tetragonal Na2TlPO4 (space group I-42m)
functional: LAK
unit cell volume (Z = 2): 232.7 Å³

YbMg2Cu9 (space group P63/mmc)
functional: r²SCAN
unit cell volume (Z = 2): 341.0 Å³

monoclinic C24H10N2Na2O18Zn4 (space group C2/m)
functional: r²SCAN+rVV10
volume of the unit cell (120 atoms): 1294 Å³

orthorhombic In2GaPAs2 (space group Imm2)
functional: MS2
unit cell volume: 306.0 Å³
number of atoms in the cell: 12

tetragonal In2AlN3 (space group I-4m2)
functional: GGA-PBE
cell volume: 168.6 Å³
number of formula units Z: 2

LiCuZrS3 (space group Cmc21)
functional: r²SCAN+rVV10
cell volume V: 442.1 Å³
number of atoms in the cell: 24
volume per atom: 18.42 Å³

trigonal SrCaCu2Ga2 (space group P-3m1)
functional: vdW-DF3-opt1
unit cell volume: 125.6 Å³
number of atoms in the cell: 6

rock-salt HfN (space group Fm-3m)
functional: GGA-PBE
cell volume V (Z = 4): 93.25 Å³
volume per atom: 11.66 Å³

monoclinic K8Sc9Zr18O18N18 (space group Cm)
functional: r²SCAN
cell volume: 1860 Å³
number of atoms in the cell: 142
volume per atom: 13.10 Å³

FePtNi4 (space group Cmmm)
functional: EAM (force field)
unit cell volume (Z = 2): 135.6 Å³

alpha-Co2Si
functional: r²SCANh
cell volume V (12 atoms): 127.3 Å³

zinc-blende GeC (space group F-43m)
functional: r²SCAN
volume of the conventional unit cell: 95.31 Å³
number of atoms in the cell: 8
volume per atom: 11.91 Å³

tetragonal PdAuAg6 (space group P4/mmm)
functional: EAM (force field)
unit cell volume: 132.7 Å³
number of formula units Z: 1
volume per atom: 16.58 Å³

trigonal Sn2C3Si3 (space group P3m1)
functional: r²SCAN
unit cell volume (Z = 1): 138.9 Å³

orthorhombic AuBiH4 (space group Cmmm)
functional: PBE+D3(BJ)
volume of the conventional unit cell: 152.7 Å³
number of formula units Z: 2

Y2LiSb4 (space group P-4m2)
functional: optPBE-vdW
cell volume: 183.5 Å³
number of formula units Z: 1